1. ThRhSb (space group F-43m), holes: r²SCAN+SOC (remark: The undoped crystal's own electrons and holes change the coefficient by 10 μV/K or more up to 10¹⁹ per cm³ at 900 K, and the second set's often at heavier doping and lower temperature too. Those values hang on the gap, and on giving electrons and holes the same relaxation time. HSE06 gives these bands a gap of 1.15 eV) maximum PF/τ at 300 K 31 ×10¹⁰ W/(m K² s), maximum PF/τ at 600 K 93 ×10¹⁰ W/(m K² s), maximum PF/τ at 900 K 140 ×10¹⁰ W/(m K² s)
2. ordered CuBSe$_{0.5}$S$_{1.5}$ (space group C2, #5), electrons: HSE06+SOC highest power factor normalised by the relaxation time at 300 K with a Seebeck coefficient of magnitude no less than 100 microvolts per K 2.8 ×10¹⁰ W/(m K² s), highest power factor normalised by the relaxation time at 600 K with a Seebeck coefficient of magnitude no less than 100 microvolts per K 20 ×10¹⁰ W/(m K² s)
3. HfSn(PO4)2 (space group C2/m), holes: r²SCAN+SOC maximum PF/τ at 300 K 11 ×10¹⁰ W/(m K² s), maximum PF/τ at 600 K 21 ×10¹⁰ W/(m K² s), maximum PF/τ at 900 K 22 ×10¹⁰ W/(m K² s)
4. Hf2ZrNi4Bi2Sb2 (space group I-42m), electrons: HSE06+SOC highest power factor normalised by the relaxation time at 300 K with a Seebeck coefficient of magnitude no less than 100 microvolts per K 10 ×10¹⁰ W/(m K² s), highest power factor normalised by the relaxation time at 600 K with a Seebeck coefficient of magnitude no less than 100 microvolts per K 35 ×10¹⁰ W/(m K² s)